{"formula": "LiLuSe2", "sg": "No. 166", "xc": "r²SCAN", "conventional cell volume (hexagonal axes) [Å³]": 266.0, "number of atoms in the cell": 12, "volume per atom [Å³]": 22.17}
{"formula": "C5Ca2Co5Y3", "sg": "No. 81", "xc": "r²SCAN", "conventional cell volume [Å³]": 468.6, "number of atoms in the cell": 30, "volume per atom [Å³]": 15.62}
{"formula": "Pd6AsS", "sg": "C2", "xc": "HSE06", "conventional cell volume [Å³]": 481.9, "number of formula units Z": 4}
{"formula": "MnPd2In", "sg": "Fm-3m", "xc": "LDA", "conventional cell volume (Z = 4) [Å³]": 242.6}
{"formula": "wurtzite-derived Mg2N3Sb", "xc": "r2SCAN+rVV10", "conventional cell volume [Å³]": 321.8, "number of formula units Z": 4}
{"formula": "B8CrMn", "sg": "No. 10", "xc": "PET-OMat-S (machine-learned potential)", "conventional cell volume [Å³]": 72.66, "number of formula units Z": 1}
{"formula": "ScYZr", "sg": "No. 156", "xc": "HSE06", "conventional cell volume [Å³]": 80.86, "number of atoms in the cell": 3, "volume per atom [Å³]": 26.95}
{"formula": "Cl5CsNa4", "sg": "No. 71", "xc": "PET-OMat-S (machine-learned potential)", "conventional cell volume [Å³]": 559.9, "number of formula units Z": 2, "volume per atom [Å³]": 28.00}
{"formula": "Ge5S2Se3", "sg": "No. 71", "xc": "r²SCAN", "conventional cell volume [Å³]": 420.8, "number of atoms in the cell": 20}
{"formula": "CoTi4", "sg": "No. 87", "xc": "PBEsol", "conventional cell volume (Z = 2) [Å³]": 148.4}
{"formula": "Rb2NaGaSb2", "sg": "Ibam", "xc": "r2SCAN+rVV10", "conventional cell volume [Å³]": 817.9, "number of formula units Z": 4, "volume per atom [Å³]": 34.08}
{"formula": "La2NiSb", "sg": "No. 62", "xc": "r2SCAN+rVV10", "conventional cell volume [Å³]": 438.4, "number of formula units Z": 4}
{"formula": "Cd2S5Zn3", "sg": "No. 44", "xc": "r²SCAN", "conventional cell volume [Å³]": 434.2, "number of formula units Z": 2}
{"formula": "MoTiV2", "sg": "No. 216", "xc": "PBEsol", "conventional cell volume (Z = 4) [Å³]": 227.0, "volume per atom [Å³]": 14.19}
{"formula": "Sn4Th5", "sg": "No. 193", "xc": "PBE", "conventional cell volume (Z = 2) [Å³]": 537.5}
{"formula": "NiPdTe", "sg": "No. 62", "xc": "r²SCAN", "conventional cell volume (Z = 4) [Å³]": 199.6}
{"formula": "O4OsTl", "sg": "No. 88", "xc": "r²SCAN", "conventional cell volume [Å³]": 433.4, "number of formula units Z": 4}
{"formula": "Pt4Sb4Zr3", "sg": "No. 121", "xc": "r²SCAN", "conventional cell volume (22 atoms) [Å³]": 510.8}
{"formula": "Ni4Sb4Ti2Zr", "sg": "No. 121", "xc": "HSE06", "conventional cell volume (Z = 2) [Å³]": 411.1}
{"formula": "γ-Cu3Sn", "sg": "Fm-3m", "xc": "r²SCAN", "conventional cell volume [Å³]": 225.0, "number of atoms in the cell": 16}
{"formula": "Nb6Sn6Y", "sg": "No. 191", "xc": "r²SCAN", "conventional cell volume (Z = 1) [Å³]": 277.4, "volume per atom [Å³]": 21.34}
{"formula": "GeLaZn11", "sg": "No. 12", "xc": "r²SCAN", "conventional cell volume [Å³]": 420.2, "number of formula units Z": 2, "volume per atom [Å³]": 16.16}
{"formula": "FeLa2O6Sc", "sg": "No. 187", "xc": "SOGGA", "conventional cell volume [Å³]": 176.6, "number of formula units Z": 1, "volume per atom [Å³]": 17.66}
{"formula": "ReSiZr", "sg": "No. 189", "xc": "r²SCAN", "conventional cell volume (Z = 3) [Å³]": 144.1}
{"formula": "Ba2Sb2Sr", "sg": "No. 164", "xc": "LDA", "conventional cell volume (Z = 1) [Å³]": 198.6}
{"formula": "Bi2CuSn", "sg": "No. 6", "xc": "PET-MAD-S 1.6 (machine-learned potential)", "conventional cell volume [Å³]": 104.7, "number of atoms in the cell": 4}
{"formula": "C7H5N", "sg": "Pc", "xc": "r2SCAN+rVV10", "conventional cell volume (26 atoms) [Å³]": 261.8, "volume per atom [Å³]": 10.07}
{"formula": "O3S", "sg": "No. 63", "xc": "r2SCAN+D3(BJ)", "conventional cell volume (Z = 4) [Å³]": 277.5}
{"formula": "Cl3PbTl", "sg": "No. 62", "xc": "r2SCAN+rVV10", "conventional cell volume [Å³]": 612.8, "number of atoms in the cell": 20}
{"formula": "Cl3H3O", "sg": "No. 8", "xc": "r2SCAN+D4", "conventional cell volume [Å³]": 231.8, "number of formula units Z": 2}
{"formula": "AlAs3Ga4Sb2", "sg": "No. 44", "xc": "HSE06", "conventional cell volume [Å³]": 503.6, "number of formula units Z": 2, "volume per atom [Å³]": 25.18}
{"formula": "Ta5Ni4P4", "sg": "I4/m", "xc": "r²SCAN", "conventional cell volume (26 atoms) [Å³]": 342.7}